Computed values

melt-quenched amorphous Te53Ge25S17Sb5 by r2SCAN+rVV10 (remark: a learned potential made the glass; this method failed its lab check; its conductivities tend to be low) → κ at 300 K in the Allen-Feldman model 0.127 W m⁻¹ K⁻¹, coefficient of thermal diffusivity at 300 K 0.105 mm²/s
Pd2Co13 in P-1 by HSE06 (remark: doubtful: it includes the strain energy of another functional's geometry) → E_f -0.15 eV per atom
In2BaSe2S2 in #66, electrons in the conduction band by HSE06 + spin-orbit coupling → (S²σ/τ)_max at T = 300 K subject to abs(S) ≥ 100 μV/K 2.8 ×10¹⁰ W/(m K² s)
CoTi4Sb2 in #140 by r2SCAN → number of electrons in occupied 5p states per Sb atom 3.8, EF-referenced center of mass of the occupied Sb 5p partial DOS -3.21 eV
ordered BaTe0.5S0.5 in #194, T = 300 K by r2SCAN+rVV10 → wavenumber below which modes carry 50% of the heat in a polycrystal with 100 nm grains 54 cm-1, wavenumber below which modes carry 90% of the heat in a polycrystal with 100 nm grains 94 cm-1
CdZnTe2 in R3m, Te on Cd's site by r2SCAN+rVV10 with HSE06 band edges → (1-/2-) level relative to the valence band maximum 1.23 eV, (1-/2-) level's depth below the conduction band minimum 0.46 eV
Ca(IO3)2·H2O in P21/c by r2SCAN → calculated minimum direct energy gap 4.19 eV, calculated band gap in the presence of spin-orbit coupling 4.10 eV
Nd2BaO4 in #63 by MACE-MPA-0 (machine-learned potential) → average volume per atom 18.0 Å3/atom
Pt2Mg3La in #71 by r2SCAN → volume-specific absorption cross-section σ_abs/V of a small sphere in H₂O (400–700 nm) 24 μm²/μm³, volume-specific absorption cross-section σ_abs/V of a small sphere in H₂O (700–1350 nm) 4.3 μm²/μm³
Au8Mg2Ca in #12 by r2SCAN → elastic stiffness C11 139 GPa, elastic stiffness C12 94.4 GPa, elastic stiffness C13 80.8 GPa, elastic stiffness C22 134 GPa, elastic stiffness C23 92.0 GPa, elastic stiffness C33 137 GPa
CuSiP2 in I-42d by PET-MAD-S 1.6 (machine-learned potential) → min. optical phonon freq. at Γ (imag. as negative) 114.7 cm-1
RuFeV2As2 in #6 by r2SCAN → m* of holes at 13° from the normal to (100) 0.94 m_0, b-axis hole effective mass 1.1 m_0, mh* (13° from c) 1.4 m_0
InSrP in #156, Tl on the In site, on 1 of 9 sublattice sites by LAK (remark: doubtful: it includes the strain energy of another functional's geometry) → ΔE_sub 0.50 eV
CuPSe2 in #62 by r2SCAN → mean atoms-in-molecules (AIM) basin volume for Cu 14.9 Å³, mean atoms-in-molecules (AIM) basin volume for P 16.4 Å³, mean atoms-in-molecules (AIM) basin volume for Se 29.9 Å³
GaZnTi4N2 in #187 by r2SCAN → ε″ (interband, 0.5 eV) 52, ε″ (interband, 0.75 eV) 45, ε″ (interband, 1 eV) 51, ε″ (interband, 1.25 eV) 33, ε″ (interband, 1.5 eV) 23, ε″ (interband, 2 eV) 18
ordered MoSe1.5Te0.5 in #10, 2D sheet, layer count 2 by HSE12s → surface IP 5.06 eV
PdMnTeO6 in #163 by r2SCAN+U (remark: without LO-TO splitting) → highest Γ-point phonon frequency 662 cm-1
Pu2BaF8 in #2 by r2SCAN → me* 41.00 m_0
AcSCl in #166 by r2SCAN+rVV10 → D_calc 5.58 g cm⁻³, decomposition energy ΔEd (compound minus competing phases) 0 meV per atom, E_coh 5.48 eV per atom
BaMn4Se8 in R-3m by r2SCAN+rVV10 → bulk modulus K 28 GPa
MgAsP in #21, +1.5% shear, axes [001] and [010] by AK13 → onset of the high-absorption region (α ≥ 10/μm) 2.882 eV, reflectance R at λ = 589 nm 25.89 %, 589 nm refractive index 3.072, extinction coefficient at 589 nm 0.007, 193 nm refractive index 1.970, extinction coefficient at 193 nm 2.196
BeNiO2 in P42/mmc by r2SCAN → average volume per atom 8.2 Å3/atom
ZrCu2TeSe2 in #12 by r2SCAN → mean atoms-in-molecules (AIM) basin volume for Cu 14.4 Å³, mean atoms-in-molecules (AIM) basin volume for Zr 14.1 Å³, mean atoms-in-molecules (AIM) basin volume for Te 33.8 Å³, mean atoms-in-molecules (AIM) basin volume for Se 28.4 Å³
NiCaSr in #11 by r2SCAN+rVV10 → D_calc 3.10 g cm⁻³